When L10 PtV is calculated with SevenNet-l3i5 (machine-learned potential), the unit cell volume (2 atoms) is 28.63 Å³.